Computed values

Formula & Space group & Functional & Remark & Result \\
\hline
YBiO2Br2 & P4mm & r²SCAN+rVV10 shifted to the HSE06 gap & - & refractive index at 589 nm (across c) 2.36; refractive index at 589 nm (along c) 2.22 \\
Y$_2$Pd$_{12}$Si$_7$ & P$\bar{3}$ & r2SCAN meta-GGA & - & bulk modulus 164 GPa \\
Sc6IrAg5 & Immm & r2SCAN meta-GGA & - & permittivity at 633 nm (ε1) -2.9; permittivity at 633 nm (ε2) 8.5 \\
Rb$_3$ScPa$_2$Te$_6$ & C2/m & r²SCAN+rVV10 & - & formation energy -1.23 eV/atom \\
MnTaTe$_2$ & Cmce & r²SCAN+rVV10 & - & mean Bader charge (Mn) 0.39 e; mean Bader charge (Ta) 0.92 e; mean Bader charge (Te) -0.65 e \\
Ta$_4$Nb$_2$V & Cmmm & DFT (PBEsol) & - & longitudinal speed of sound in a polycrystal 4.545 km/s; transverse speed of sound in a polycrystal 2.072 km/s; elastic Debye temperature 269.0 K \\
Zn$_3$Mn$_9$O$_{16}$ & P$\bar{4}$m2 & r²SCAN+U and HSE06 & - & elastic constant (C11) 297 GPa; elastic constant (C12) 89.8 GPa; elastic constant (C13) 112 GPa; elastic constant (C33) 185 GPa; elastic constant (C44) 62.9 GPa; elastic constant (C66) 34.2 GPa \\
Sb2Te3 & C2/m & r²SCAN + spin-orbit coupling & The undoped crystal's own electrons and holes change the coefficient by 10 μV/K or more up to 10¹⁹ per cm³ at 600 K and up to 10²⁰ at 900 K, and the second set's often at heavier doping and lower temperature too. Those values, of which some even have their sign reversed, hang on the gap, and on giving electrons and holes the same relaxation time. r2SCAN usually makes a gap too narrow. HSE06 gives these bands a gap of 0.38 eV & undoped Seebeck coefficient (third, 300 K) -392 μV/K; undoped Seebeck coefficient (third, 600 K) -113 μV/K; undoped Seebeck coefficient (third, 900 K) -6 μV/K \\